DFT results

Within PBE+U, Mn₃VO₄ [Pm3̄m] is found to have a magnetic moment of 0.00 μB per formula unit.
PtC [P1̄] was studied in r2SCAN+rVV10, where its net moment equals 0.00 μB/formula unit.
Within r2SCAN+U, MnCr₂WO₈ [Imm2] is found to have a magnetic moment per formula unit of 0.00 μB.
Within r²SCAN, NiZrS₂ [C2/m] is found to have a magnetic moment per formula unit of 0.00 μB.
Within HSE06+D3(BJ), Ba2IrNi [R3m] is found to have a magnetic moment per formula unit of 0.63 μB.
Within PBEsol, Sc₂ZrTe₄ [P2₁/m] is found to have a magnetic moment per formula unit of 0.00 μB.
Within r²SCAN, Nb3Mo2Mn [Cmmm] is found to have a magnetic moment of 0.00 μB per formula unit.
AlRuO₃ [Pm3̄m] was studied in r²SCAN (remark: not the ground state; doubtful), where its magnetic moment per formula unit equals 5.0 μB.
Within r²SCAN, BaLaFeRuO₆ [P4̄2₁m] (remark: another spin order may be lower) is found to have a magnetic moment of 6.64 μB per formula unit.
Within r²SCAN, CaInVF6 [P312] is found to have a total magnetic moment of 2.00 μB/formula unit.
Within LDA, VMn₃O₈ [Pmmm] (remark: another spin order may be lower) is found to have a magnetic moment per formula unit of 3.26 μB.
full-Heusler HoPd₂Bi was studied in r²SCAN (remark: 4f moments left out), where its M_tot equals 0.00 μB per formula unit.
KMo₂F₆ [I4̄m2] was studied in r2SCAN+U, where its magnetic moment equals 0.00 μB/formula unit.
Ga₂Al₂SnO₈ [C2/m] was studied in r²SCAN, where its magnetic moment equals 0.00 μB/formula unit.
Within r²SCAN, TiCuHg₂ [F4̄3m] is found to have a magnetic moment of 0.00 μB/formula unit.
Within r2SCAN+U, Be₄MnO₅ [R3m] is found to have a total spin moment of 0.00 μB per formula unit.